Simulation summary

formula, symmetry, theory, result
rhombohedral strontium monouranate, -, r2SCAN, "volume of the conventional unit cell (hexagonal axes, 18 atoms) 247.0 Å³"
monoclinic Mg2CaS3, "C2/m, No. 12", r2SCAN, cell volume V 466.0 Å³; number of atoms in the cell 24; volume per atom 19.42 Å³
orthorhombic Ga2Ba3Ge2, "Immm, No. 71", LDA, unit cell volume 403.8 Å³; number of atoms in the cell 14
trigonal Mo2W4Ta3, "P-3m1, No. 164", PBEsol, unit cell volume (9 atoms) 145.3 Å³; volume per atom 16.14 Å³
tetragonal BiInRb, "P4/nmm, No. 129", r²SCAN+rVV10, cell volume 236.8 Å³; number of atoms in the cell 6
monoclinic Ga2Ge2O7, "P2_1/c, No. 14", r2SCAN, cell volume (Z = 4) 476.1 Å³
monoclinic TaTiTe4, "P2/m, No. 10", r²SCAN+rVV10, volume of the unit cell (Z = 1) 164.5 Å³
triclinic Mg7ReO16, "P1, No. 1", r2SCAN, conventional cell volume (24 atoms) 237.8 Å³
In4AsP3, P-43m, PET-MAD-S 1.6 (machine-learned potential), cell volume 211.0 Å³; number of formula units Z 1
monoclinic Ti2SiGe3, "C2, No. 5", PET-OMAD-S (machine-learned potential), conventional cell volume 180.6 Å³; number of formula units Z 2
BaAgSF, P4/nmm, r²SCAN+rVV10, unit cell volume 165.4 Å³; number of atoms in the cell 8
orthorhombic RuCr3Nb2Mn2, "Pmmm, No. 47", MACE-MPA-0 (machine-learned potential), conventional cell volume (8 atoms) 113.5 Å³
rhombohedral Pd3Sb4S4, "R3, No. 146", r²SCAN+rVV10, "unit cell volume (hexagonal axes, 33 atoms) 685.7 Å³"
tetragonal TlCuSe2, "P-4m2, No. 115", PBEsol, unit cell volume (4 atoms) 100.9 Å³
rock-salt YAs, Fm-3m, HSE12, unit cell volume (Z = 4) 196.1 Å³
tetragonal Mg2BaAs2, "I4/mmm, No. 139", PET-OMAD-S (machine-learned potential), unit cell volume (Z = 2) 251.7 Å³
triclinic Ti3Tb4O12, "P-1, No. 2", r2SCAN, volume of the unit cell 430.2 Å³; number of atoms in the cell 38
B4PNSb2, Pmm2, PET-MAD-S 1.6 (machine-learned potential), conventional cell volume (8 atoms) 105.2 Å³; volume per atom 13.15 Å³
cubic PtIrSc2, "Fm-3m, No. 225", r2SCAN, unit cell volume 274.4 Å³; number of formula units Z 4
monoclinic Sn2GeSi, "C2/m, No. 12", PBE, conventional cell volume (16 atoms) 460.0 Å³
orthorhombic AlZnAuLi3As3, "C222_1, No. 20", r2SCAN, unit-cell volume (36 atoms) 635.4 Å³
hexagonal AlGa2ScO6, "P-6m2, No. 187", r2SCAN, volume of the unit cell (Z = 1) 105.5 Å³
K2NiF4-type NiPr2O4, -, PBEsol, cell volume (14 atoms) 174.4 Å³; volume per atom 12.46 Å³
hexagonal VNdGe3, "P6_3/mmc, No. 194", r2SCAN, cell volume V (Z = 2) 192.2 Å³
monoclinic Ni4SbB3O10, "Cm, No. 8", PBE+U, volume of the unit cell 373.3 Å³; number of formula units Z 2
chalcopyrite zinc tin diphosphide, "I-42d, No. 122", WC, unit-cell volume (Z = 4) 360.2 Å³; volume per atom 22.51 Å³
monoclinic CuAg7, "C2/m, No. 12", HSE06, unit-cell volume 273.1 Å³; number of atoms in the cell 16
rhombohedral YGa3N4, "R3m, No. 160", r²SCAN+D3(BJ)-ATM, "cell volume V (hexagonal axes, 24 atoms) 308.2 Å³"
tetragonal Zr3HfO8, "P-42m, No. 111", r2SCAN, volume of the unit cell (12 atoms) 134.8 Å³
trigonal Sn2ZnCuCa2, "P3m1, No. 156", r2SCAN, cell volume 138.8 Å³; number of formula units Z 1; volume per atom 23.13 Å³
rhombohedral RbCsHCl, "R3m, No. 160", HSE06, cell volume (hexagonal axes) 424.8 Å³; number of formula units Z 3; volume per atom 35.40 Å³
tetragonal Cu3AsS4, -, PET-MAD-S 1.6 (machine-learned potential), cell volume 290.6 Å³; number of atoms in the cell 16